1. tetragonal Pd$_{6}$UNa in P4/mmm, No. 123: r2SCAN meta-GGA magnetisation 0.16 T, spin polarisation at Fermi level 29 %
2. monoclinic Ni$_{2}$MgCl$_{6}$ in C2/m, No. 12: r²SCAN+U+rVV10 theoretical band gap 3.36 eV
3. monoclinic Sn$_{2}$Cs$_{2}$Sb$_{2}$Te in C2/m, No. 12: r²SCAN+rVV10 mean Bader basin volume (Cs) 41.9 Å³, mean Bader basin volume (Sn) 31.7 Å³, mean Bader basin volume (Sb) 48.8 Å³, mean Bader basin volume (Te) 50.7 Å³
4. tetragonal CoFe$_{4}$Cr in P4/mmm, No. 123: r2SCAN meta-GGA formation energy 0.02 eV/atom
5. BaBiVO5 in P-1: r2SCAN meta-GGA gap slope with pressure -14.7 meV/GPa, theoretical gap slope with log volume 0.43 eV, theoretical least direct gap slope with log volume 1.36 eV, hydrostatic bulk modulus 29.5 GPa
6. cubic Cr$_{2}$ZnSe$_{2}$S$_{2}$ in F$\bar{4}$3m, No. 216: r2SCAN meta-GGA field gradient Vzz (Cr) 0.35 ×10²¹ V/m², field gradient's asymmetry (Cr) 0.54, quadrupole coupling size (Cr) 1.28 MHz, highest NQR line (Cr) 0.672 MHz, field gradient Vzz (Se) 5.17 ×10²¹ V/m², field gradient's asymmetry (Se) 0.06
7. tetragonal Pd$_{3}$MnBa$_{2}$As$_{4}$ in P$\bar{4}$m2, No. 115: r2SCAN meta-GGA plasma frequency 2.93 eV, rms Fermi velocity 4.05 ×10⁵ m/s, resistivity times mean free path 26.7 ×10⁻¹⁶ Ω m², lowest plasma frequency 1.17 eV, highest plasma frequency 3.49 eV, resistivity times mean free path along best axis 19.0 ×10⁻¹⁶ Ω m²
8. tetragonal Pd$_{9}$TaSc$_{2}$ in P4/mmm, No. 123: r2SCAN meta-GGA absorption of a small sphere in water (400 to 700 nm) 8.0 μm²/μm³, absorption of a small sphere in water (700 to 1350 nm) 1.6 μm²/μm³
9. tetragonal ordered SrMg$_{0.25}$Zn$_{0.75}$ in P4/mmm, No. 123: HSE06 hybrid DFT theoretical band gap 0.00 eV
10. L12 InLa$_{3}$: r2SCAN meta-GGA bulk modulus 36 GPa
11. monoclinic InCu$_{2}$Sc$_{8}$ in C2/m, No. 12: r2SCAN meta-GGA elastic constant (C11) 104 GPa, elastic constant (C12) 46.7 GPa, elastic constant (C13) 50.9 GPa, elastic constant (C22) 101 GPa, elastic constant (C23) 46.0 GPa, elastic constant (C33) 124 GPa
12. monoclinic VAl$_{2}$Br$_{8}$ in C2/m, No. 12: r²SCAN+U+rVV10 mean electron effective mass 14.00 m_e